DFT results

* hexagonal CrSb(10-10)/cubic GaP(100) junction: r2SCAN+rVV10 minimum distance across the interface d_min 2.37 Å
* tetragonal MnAl(001)/cubic CaS(100) junction: r2SCAN+rVV10 minimum distance across the interface d_min 2.65 Å, interfacial dipole 2.13 eV
* rhombohedral NiS(02-21)/trigonal SiO2(10-10) junction, coincidence cell 3: r2SCAN+rVV10 minimum distance across the interface d_min 1.85 Å
* η′-Cu6Sn5(110)/rhombohedral Bi(01-12) junction: r2SCAN+rVV10 minimum distance across the interface d_min 2.70 Å
* hexagonal Be(10-10)/cubic LaAlO3(110) junction: r2SCAN+rVV10 minimum distance across the interface d_min 1.60 Å, interfacial dipole 1.24 eV
* tetragonal HfSiS(001)/rhombohedral Al2O3(0001) junction, coincidence cell 2: r2SCAN+rVV10 minimum distance across the interface d_min 2.50 Å, interfacial dipole -0.346 eV
* trigonal CaMg2As2(0001)/benitoite-type BaTiSi3O9(0001) junction: r2SCAN+rVV10 minimum distance across the interface d_min 1.91 Å, interfacial dipole -1.49 eV
* cubic YB12(110)/cubic ScPdSb(110) junction: r2SCAN+rVV10 minimum distance across the interface d_min 2.20 Å, interfacial dipole -0.507 eV
* P41212 SiO2(100) on Pbcn MgNb2O6(010): r2SCAN+rVV10 minimum distance across the interface d_min 1.66 Å, interfacial dipole 1.81 eV
* tetragonal Bi2OS2(001)/cubic CoAl2O4(100) junction: r2SCAN+rVV10 minimum distance across the interface d_min 2.31 Å, interfacial dipole -1.60 eV
* orthorhombic ScGe2(010)/cubic SiGe(110) junction: r2SCAN+rVV10 minimum distance across the interface d_min 2.43 Å, interfacial dipole 0.179 eV
* Pm-3m TmAu(110) on I41/amd CaCrO4(101): r2SCAN+rVV10 minimum distance across the interface d_min 2.11 Å, interfacial dipole -2.79 eV
* D03 LaMg3(110)/orthorhombic CaCl2(010) junction: r2SCAN+rVV10 minimum distance across the interface d_min 2.55 Å, interfacial dipole -0.53 eV
* CsCl-type PrCd(100)/orthorhombic PbZrO3(001) junction: r2SCAN+rVV10 minimum distance across the interface d_min 2.39 Å, interfacial dipole 0.162 eV
* hexagonal Pm(0001)/tetragonal HfO2(101) junction: r2SCAN+rVV10 minimum distance across the interface d_min 2.50 Å, interfacial dipole 0.92 eV
* cubic TaN(100)/perovskite GdGaO3(001) junction: r2SCAN+rVV10 minimum distance across the interface d_min 2.06 Å, interfacial dipole -0.22 eV
* Pm-3n V3Si(110) on R-3m RbTmS2(10-11): r2SCAN+rVV10 minimum distance across the interface d_min 2.28 Å, interfacial dipole 1.88 eV
* cubic BaO(100)/orthorhombic SrBi2Ta2O9(100) junction: r2SCAN+rVV10 minimum distance across the interface d_min 2.18 Å, interfacial dipole -3.49 eV
* hexagonal Nb2GaC(0001)/hexagonal ZnO(10-10) junction: r2SCAN+rVV10 minimum distance across the interface d_min 2.04 Å, interfacial dipole 0.25 eV
* cubic LaZn(100)/cubic CaO(100) junction: r2SCAN+rVV10 minimum distance across the interface d_min 2.07 Å, interfacial dipole 2.47 eV
* orthorhombic TiSi(110)/cubic Cu3TaS4(100) junction: r2SCAN+rVV10 minimum distance across the interface d_min 2.25 Å, interfacial dipole -0.0896 eV
* B2 TbMg(110)/perovskite GdScO3(100) junction: r2SCAN+rVV10 minimum distance across the interface d_min 2.17 Å, interfacial dipole 1.19 eV
* hexagonal NiSb(10-11)/tetragonal BaWO4(001) junction: r2SCAN+rVV10 minimum distance across the interface d_min 1.94 Å, interfacial dipole 0.825 eV
* β-MoTe2(001)/trigonal HfS2(0001) junction: r2SCAN+rVV10 minimum distance across the interface d_min 3.66 Å, interfacial dipole -0.49 eV
* rock-salt TbAs(100)/rhombohedral CuGaO2(01-12) junction: r2SCAN+rVV10 minimum distance across the interface d_min 2.28 Å, interfacial dipole 0.0538 eV
* C15 LuIr2(100)/Ruddlesden-Popper Ca3Ti2O7(100) junction: r2SCAN+rVV10 minimum distance across the interface d_min 2.00 Å, interfacial dipole 2.34 eV
* Pm-3m MgPd(110) on F-43m SiC(110): r2SCAN+rVV10 minimum distance across the interface d_min 2.30 Å, interfacial dipole -0.39 eV
* tetragonal HfH2(101)/hexagonal AlN(11-20) junction: r2SCAN+rVV10 minimum distance across the interface d_min 2.10 Å, interfacial dipole 0.176 eV
* orthorhombic ZrGe2(010)/MAX-phase Ti2AlN(0001) junction: r2SCAN+rVV10 minimum distance across the interface d_min 2.62 Å
* R-3m Bi3Se4(0001) on F-43m AlSb(111)B: r2SCAN+rVV10 minimum distance across the interface d_min 2.36 Å, interfacial dipole 0.293 eV
* fcc Pd(111)/rhombohedral Bi2Te3(0001) junction: r2SCAN+rVV10 minimum distance across the interface d_min 2.56 Å
* WC-type MoP(10-11)/TiO2(100) [P42/mnm] junction: r2SCAN+rVV10 minimum distance across the interface d_min 2.04 Å, interfacial dipole -0.964 eV